Simulation summary

alpha-tantalum hemicarbide in P-3m1 by PET-MAD (a learned potential that was trained on r2SCAN), at its own relaxed structure and not DFT's -> cell volume (3 atoms) 41.49 Å³, volume per atom 13.83 Å³
rhombohedral Ga<sub>3</sub>Sb<sub>2</sub> in R-3m by HSE06 -> unit cell volume (hexagonal axes) 344.2 Å³, number of atoms in the cell 15, volume per atom 22.95 Å³
Y2ScZrSb2 in Immm by r2SCAN+rVV10 -> conventional cell volume 305.8 Å³, number of atoms in the cell 12
Nd2Ti2O7 in P21 by PBEsol -> unit cell volume 537.2 Å³, number of atoms in the cell 44, volume per atom 12.21 Å³
orthorhombic ordered Sn<sub>0.5</sub>Ge<sub>0.5</sub>O<sub>2</sub> in Cmmm by PBEsol -> unit cell volume (12 atoms) 134.2 Å³
monoclinic Cu<sub>4</sub>Na<sub>2</sub>K<sub>2</sub>TeSe<sub>3</sub> in Cm by r2SCAN -> volume of the conventional unit cell 551.7 Å³, number of formula units Z 2
orthorhombic Zn<sub>3</sub>MgSe<sub>2</sub>Te<sub>2</sub> in Pmm2 by optB88-vdW -> cell volume V 224.5 Å³, number of atoms in the cell 8
VSe5 in C2221 by r2SCAN+rVV10 -> conventional cell volume 601.2 Å³, number of formula units Z 4, volume per atom 25.05 Å³
YZnAl in P63/mmc by r2SCAN -> conventional cell volume (6 atoms) 124.1 Å³
rhombohedral NbV<sub>6</sub> in R-3 by r2SCAN -> unit cell volume (hexagonal axes, 21 atoms) 293.3 Å³, volume per atom 13.97 Å³
hexagonal manganese diboride (MnB<sub>2</sub>) in P6/mmm by PBE (remark: not the ground state) -> conventional cell volume 22.61 Å³, number of atoms in the cell 3
kotulskite (palladium monotelluride) by PBE -> unit-cell volume (Z = 2) 87.97 Å³